F1 Li1 O4 S1 Zn1 [No. 15] by BEEF-vdW → unit cell volume 384.6 Å³, number of atoms in the cell 32
B2 AuMg [Pm-3m] by DFT (PBEsol) → unit cell volume 34.66 Å³, number of formula units Z 1, volume per atom 17.33 Å³